AlNbO4 [I41md], +2.25% shear strain between [001] and [100]
functional: r²SCAN
frequency of the lowest Γ-point optical mode (negative values denote imaginary frequencies): 77.21 1/cm

LaCoTcO6 [P312]
functional: HSE
size of the largest magnetic moment inside any technetium atomic sphere: 0.56 μ_B

CaCdCu4O6 [P21/m]
functional: r²SCAN
Cd-site bond length averaged over the 6 nearest neighbours: 2.359 Å

LaAg3Al2 [Cmcm]
functional: r²SCAN
La 5d contribution to N(EF) in states per eV per La atom: 0.98
La 4f contribution to N(EF) in states per eV per La atom: 0.10
Ag 4d contribution to N(EF) in states per eV per Ag atom: 0.056
Al 3p contribution to N(EF) in states per eV per Al atom: 0.39

AlAmTeO6 [P-31c]
functional: r²SCAN
depth of the opposite-spin VBM below the overall VBM: 2.24 eV
onset of opposite-spin states above the bottom of the conduction band: 1.48 eV

SrCaFe2As3P [Pm]
functional: GGA-PBEsol
B0: 78 GPa

Y4Co19Ir [Immm]
functional: r²SCAN
ΔHf: -0.11 eV/atom

Ba2GaSbAs [P21/m]
functional: r2SCAN+rVV10
Ba 5d contribution to N(EF) in states per eV per Ba atom: 0.44
Ga 4s contribution to N(EF) in states per eV per Ga atom: 0.12
Ga 4p contribution to N(EF) in states per eV per Ga atom: 0.46
Sb 5s contribution to N(EF) in states per eV per Sb atom: 0.044
Sb 5p contribution to N(EF) in states per eV per Sb atom: 0.31
As 4s contribution to N(EF) in states per eV per As atom: 0.005

Ir3Zn5 [Cmmm]
functional: r²SCAN
11 component of the elastic stiffness tensor in Voigt notation: 229 GPa
12 component of the elastic stiffness tensor in Voigt notation: 187 GPa
13 component of the elastic stiffness tensor in Voigt notation: 154 GPa
22 component of the elastic stiffness tensor in Voigt notation: 264 GPa
23 component of the elastic stiffness tensor in Voigt notation: 151 GPa
33 component of the elastic stiffness tensor in Voigt notation: 273 GPa

Sc4Ir7Ge6 [Im-3m], Ga substituting for Ge, 1 in 12
functional: PET-OMAD-S (machine-learned potential)
substitution energy E_sub: 0.38 eV

Ruddlesden-Popper SrLa2Al2O7, Mg(La)
functional: r2SCAN with HSE06 band edges
remark: further charges may be stable
emission linewidth at 300 K for electron capture by the 0 charge state: 0.61 eV

CuBO2 [I-42d]
functional: r²SCAN
principal component of the electric field gradient at the copper site: 5.98 ×10²¹ V/m²
copper electric field gradient (EFG) asymmetry parameter: 0.00
magnitude of the Cu quadrupole coupling constant: 31.8 MHz
highest nuclear quadrupole resonance frequency of copper: 15.9 MHz
principal component of the electric field gradient at the boron site: -0.078 ×10²¹ V/m²
boron electric field gradient (EFG) asymmetry parameter: 0.00

anatase TiO2, N(O)
functional: HSE
metastable E(-/0) - E_VBM: 1.68 eV
metastable E_CBM - E(-/0): 1.97 eV

Ti4VIr5 [Pmmm]
functional: r²SCAN
V local moment: 0.71 μ_B

LiEuPS4 [I41/acd]
functional: r²SCAN
first-neighbor distance r(P–S): 2.05 Å
first-neighbor distance r(Li–S): 2.41 Å
first-neighbor distance r(Eu–S): 3.04 Å

RbSbS2 [P-1], electron carriers
functional: HSE06 + SOC
peak thermoelectric power factor per relaxation time at 300 K: 21 ×10¹⁰ W/(m K² s)
peak thermoelectric power factor per relaxation time at 600 K: 41 ×10¹⁰ W/(m K² s)
peak thermoelectric power factor per relaxation time at 900 K: 53 ×10¹⁰ W/(m K² s)

Rb2S3 [Cmc21]
functional: r2SCAN+rVV10 and r2SCAN
maximum longitudinal piezoelectric coefficient e33*: 0.06 C m⁻²
piezoelectric coefficient d33 maximized over crystal orientation: 4.4 pC/N
largest shear component of the piezoelectric strain tensor: 13.7 pC/N
hydrostatic piezoelectric strain coefficient (magnitude): 0.8 pC/N
maximum longitudinal piezoelectric voltage coefficient: 87.6 mV m/N
highest thickness coupling coefficient k_t²: 0.2 %

cinnabar-type HgSe [P3221]
functional: r2SCAN and r2SCAN+rVV10
remark: signs depend on the cell's orientation
bare electronic contribution to r11: 1.51 pm/V
bare electronic contribution to r41: 0.00 pm/V

LaYCu2Ga2 [P-3m1]
functional: r²SCAN
shear modulus: 38.1 GPa
elastic modulus (E): 98.7 GPa
Poisson coefficient: 0.29
density ρ: 6.61 g/cc
bulk modulus: 78.4 GPa
universal anisotropy index A^U: 0.39

Y2Mo3Si4 [P21/c], (010) facet, terminated by YMo over Si
functional: r²SCAN
directionally averaged tensile surface stress: 2.0 N/m

BaSr3P2Br2 [Cm]
functional: HSE
computed bandgap energy: 2.12 eV

KSrAs [Pnma]
functional: r2SCAN+rVV10
magnitude of the Sr quadrupole coupling constant: 23.4 MHz
highest nuclear quadrupole resonance frequency of strontium: 3.84 MHz
principal component of the electric field gradient at the arsenic site: 1.85 ×10²¹ V/m²
arsenic electric field gradient (EFG) asymmetry parameter: 0.30
magnitude of the As quadrupole coupling constant: 13.9 MHz
highest nuclear quadrupole resonance frequency of arsenic: 7.08 MHz

Na2MnHfTe4 [P2/m]
functional: r2SCAN+rVV10 shifted to the HSE06 gap
n∞: 3.12
high-frequency dielectric constant: 9.71
n at 589 nm: 3.40
double refraction at long wavelengths: 0.638
double refraction for 589 nm light: 0.452
photon energy hν at the 1 per micron onset of direct absorption: 0.73 eV

AsSeBr [P63mc]
functional: rev-vdW-DF2
ΔHf: -0.41 eV/atom